First-principles data

HISS predicts that CuRhAl$_2$ [P4/mmm, no. 123] has a unit cell volume (4 atoms) of 52.22 Å³.
SevenNet-0 (machine-learned potential) gives Sc$_3$CoPt$_2$ [P4/mmm, no. 123] a volume of the unit cell (6 atoms) of 103.2 Å³.
r²SCAN predicts that cubic barium ruthenate has a cell volume of 64.70 Å³ and a number of formula units Z of 1.
PET-OMat-S (machine-learned potential) gives Ta12IrRh3 [Fm-3] a volume of the conventional unit cell of 1103 Å³ and a number of atoms in the cell of 64.
r²SCAN predicts that BaO (barium oxide) [I4$_1$md, no. 109] has a volume of the conventional unit cell (Z = 4) of 162.8 Å³.
r²SCAN+rVV10 predicts that Mg2MoSe3 [P-1] has a volume of the unit cell of 1464 Å³ and a number of atoms in the cell of 72.
r²SCAN gives InBSi [P63/mmc] a unit cell volume of 104.6 Å³ and a number of formula units Z of 2.
LDA gives Cs$_2$AgSb [Cmcm, no. 63] a unit-cell volume of 616.2 Å³, a number of atoms in the cell of 16 and a volume per atom of 38.51 Å³.
HSE06 gives MnZnGe [P4/nmm, no. 129] (remark: not the ground state) a conventional cell volume (6 atoms) of 102.3 Å³.
PBEsol predicts that Cs$_2$Ag$_2$Cd$_2$Te$_3$Se [C2, no. 5] has a volume of the conventional unit cell of 623.9 Å³ and a number of formula units Z of 2.
PBEsol gives ordered Ba$_{0.25}$Ca$_{0.75}$Se [I4/mmm, no. 139] a unit cell volume of 904.2 Å³ and a number of atoms in the cell of 32.
PET-OMATPES (a learned potential that was trained on r²SCAN), at its own relaxed structure and not DFT's predicts that La$_5$Si$_3$ [I4/mcm, no. 140] has a unit-cell volume of 907.8 Å³ and a number of atoms in the cell of 32.
r²SCAN gives Ru$_9$Zn$_7$Sb$_8$ [Fm$\bar{3}$m, no. 225] a cell volume V (96 atoms) of 1687 Å³ and a volume per atom of 17.57 Å³.
r²SCAN gives CaTaRh [P4/nmm, no. 129] a unit cell volume (6 atoms) of 139.8 Å³.
HISS gives CaZr$_2$Ni$_2$ [I4/mmm, no. 139] a unit cell volume (10 atoms) of 201.2 Å³ and a volume per atom of 20.12 Å³.
r²SCAN predicts that Hf (hafnium) [R$\bar{3}$m, no. 166] has a cell volume (hexagonal axes) of 200.8 Å³, a number of atoms in the cell of 9 and a volume per atom of 22.32 Å³.
r²SCAN predicts that Zn2GaAl2 [C2/m] has a cell volume (10 atoms) of 163.3 Å³.
r²SCAN predicts that LiO (lithium peroxide) [P4$_2$/mnm, no. 136] has a volume of the conventional unit cell of 76.24 Å³ and a number of atoms in the cell of 8.
MACE-MPA-0 (machine-learned potential) predicts that Zr$_2$MoSi$_2$ [C2/m, no. 12] has a cell volume of 352.3 Å³ and a number of atoms in the cell of 20.
r²SCAN gives ordered Hf$_{0.75}$Ti$_{0.25}$ [P$\bar{6}$m2, no. 187] a unit cell volume of 84.64 Å³ and a number of atoms in the cell of 4.
MACE-MPA-0 (machine-learned potential) gives Ta$_4$W$_3$Ru [Fmmm, no. 69] a unit cell volume (Z = 8) of 1077 Å³.
r²SCAN+rVV10 gives Ni$_2$PdBr$_6$ [C2/m, no. 12] a unit cell volume of 432.2 Å³ and a number of formula units Z of 2.
PBEsol gives Al$_5$Ga [Cmmm, no. 65] a unit cell volume of 195.9 Å³ and a number of formula units Z of 2.
r²SCAN+U predicts that Nd$_3$Ti$_4$O$_{12}$ [Pnma, no. 62] has a cell volume of 918.8 Å³ and a number of formula units Z of 4.
vdW-DF-cx predicts that PdS$_2$O$_7$ (palladium(II) disulfate) [P$\bar{4}$n2, no. 118] has a volume of the unit cell of 620.8 Å³ and a number of formula units Z of 4.
vdW-DF-cx predicts that MnSO$_4$ (manganese sulfate) [Cmcm, no. 63] has a unit cell volume of 287.5 Å³ and a number of atoms in the cell of 24.
r²SCAN+rVV10 predicts that C$_{20}$H$_{16}$ [P$\bar{1}$, no. 2] has a cell volume of 638.6 Å³ and a number of atoms in the cell of 72.
r²SCAN gives AgRa$_2$ReO$_6$ [Fm$\bar{3}$m, no. 225] a unit cell volume of 625.9 Å³, a number of formula units Z of 4 and a volume per atom of 15.65 Å³.
r²SCAN+rVV10 predicts that Bi6US12 [R-3] has a cell volume V (hexagonal axes, Z = 3) of 1469 Å³.
PBEsol predicts that Ti$_3$Mn$_3$InSb [Amm2, no. 38] (remark: doubtful) has a unit cell volume (16 atoms) of 246.4 Å³ and a volume per atom of 15.40 Å³.
r²SCAN gives MnGaIr$_2$O$_5$F$_3$ [Pmn2$_1$, no. 31] a unit cell volume of 266.4 Å³ and a number of formula units Z of 2.
PBE gives CrSi (chromium monosilicide) [P2$_1$3, no. 198] a unit cell volume (8 atoms) of 96.89 Å³.